DFT results

Ge2Si (space group C2/m) by PBE → unit cell volume 272.1 Å³, number of formula units Z 4, volume per atom 22.68 Å³
orthorhombic Ba4Zr4O11 (space group Amm2) by r2SCAN → unit cell volume 595.3 Å³, number of atoms in the cell 38